Calculated properties

r2SCAN gives La3Pt2Si4 (C2/m) a lightness in the CIE L*a*b* color space of 70, an a* value of 3, a CIELAB b* (+ yellow, − blue) of -2 and a CIELAB chroma of 3.
r2SCAN gives LaNiRu2Ga4 (R-3m) a lightness in the CIE L*a*b* color space of 77, an a* value of -1, a CIELAB b* (+ yellow, − blue) of 0.00 and a CIELAB chroma of 1.
r2SCAN predicts that Rh3Cu7 (C2/m) has a lightness in the CIE L*a*b* color space of 84, an a* value of 1, a CIELAB b* (+ yellow, − blue) of 3 and a CIELAB chroma of 3.
r2SCAN+rVV10 gives Sn3AsSCl (P2_1/m) a lightness in the CIE L*a*b* color space of 76, an a* value of -1, a CIELAB b* (+ yellow, − blue) of 1 and a CIELAB chroma of 1.
r2SCAN+rVV10 predicts that AgHf4Te8 (F-43m) has a lightness in the CIE L*a*b* color space of 67, an a* value of 5, a CIELAB b* (+ yellow, − blue) of 8 and a CIELAB chroma of 9.
r2SCAN predicts that Pt12Cu3Al (P4/mmm) has a lightness in the CIE L*a*b* color space of 87, an a* value of 0.00, a CIELAB b* (+ yellow, − blue) of 5 and a CIELAB chroma of 5.
r2SCAN gives La3Mg2Pt2AuIn (Amm2) a lightness in the CIE L*a*b* color space of 80, an a* value of 0.00, a CIELAB b* (+ yellow, − blue) of 9 and a CIELAB chroma of 9.
r2SCAN gives CrCoRh2 (Pmmm) a lightness in the CIE L*a*b* color space of 84, an a* value of 1, a CIELAB b* (+ yellow, − blue) of 1 and a CIELAB chroma of 2.
r2SCAN gives TiPd8Sn2 (C2/m) a lightness in the CIE L*a*b* color space of 84, an a* value of -1, a CIELAB b* (+ yellow, − blue) of 5 and a CIELAB chroma of 5.
r2SCAN predicts that CoRuGa2 (P4/mmm) has a lightness in the CIE L*a*b* color space of 77, an a* value of 1, a CIELAB b* (+ yellow, − blue) of 5 and a CIELAB chroma of 6.
r2SCAN gives Sc3HfRh4 (R-3m) a lightness in the CIE L*a*b* color space of 70, an a* value of 9, a CIELAB b* (+ yellow, − blue) of 11 and a CIELAB chroma of 15.
r2SCAN gives ScMg2Sn3 (Cmmm) a lightness in the CIE L*a*b* color space of 83, an a* value of 3, a CIELAB b* (+ yellow, − blue) of -1 and a CIELAB chroma of 3.
r2SCAN predicts that Nb3W2Mo (Imma) has a lightness in the CIE L*a*b* color space of 78, an a* value of 2, a CIELAB b* (+ yellow, − blue) of -1 and a CIELAB chroma of 2.
r2SCAN gives WNi3Rh (P2_1/m) a lightness in the CIE L*a*b* color space of 83, an a* value of 0.00, a CIELAB b* (+ yellow, − blue) of -1 and a CIELAB chroma of 1.
r2SCAN+rVV10 gives Ni2AsSe3 (P-3m1) a lightness in the CIE L*a*b* color space of 83, an a* value of 0.00, a CIELAB b* (+ yellow, − blue) of 1 and a CIELAB chroma of 1.
r2SCAN predicts that Ag12Al3Sn (P4/mmm) has a lightness in the CIE L*a*b* color space of 91, an a* value of -2, a CIELAB b* (+ yellow, − blue) of 14 and a CIELAB chroma of 14.